compound; theory; remark; result
Mo3Si (100)/NiSi (001), fit 2; r2SCAN+rVV10; -; "ideal work of separation 4.39 J/m2; minimum distance across the interface d_min 2.38 Å; work function difference (Mo3Si minus NiSi) -0.430 eV"
P63/mmc Hf2S(0001) on Imma BaAg2(011), fit 2; r2SCAN+rVV10; -; "ideal work of separation 1.90 J/m2; minimum distance across the interface d_min 2.77 Å; work function difference (Hf2S minus BaAg2) 2.24 eV"
TaNi2 (110)/TiGa3 (001); r2SCAN+rVV10; -; "ideal work of separation 3.80 J/m2; minimum distance across the interface d_min 2.46 Å; work function difference (TaNi2 minus TiGa3) 0.58 eV"
TaB2 (10-12)/Se (10-10); r2SCAN+rVV10; this method failed a lab check: work of separation; ideal work of separation 2.85 J/m2